compound	symmetry	system	theory	result
hexagonal cesium chloride	P6₃/mmc	temperature: 300	Boltzmann equation in PET-MAD, on a structure that the potential relaxed and DFT didn't	average fractional linewidth Γ/ω at T = 300 K from the phonon BTE with an ML potential 7.80 %
NdFe3(BO3)4	R32	temperature: 300	Boltzmann equation in PET-OMat, on a structure that the potential relaxed and DFT didn't	average fractional linewidth Γ/ω at T = 300 K from the phonon BTE with an ML potential 2.21 %; ratio of coherences' conductivity κC to total lattice thermal conductivity at 300 K (Boltzmann equation, machine-learned force field) 13.33 %; four-phonon scattering fraction for heat-carrying phonons at 300 K (BTE, MLIP) 9.4 %; phonon mean free path at 50% cumulative lattice thermal conductivity at 300 K (BTE, machine-learning potential) 9.8 nm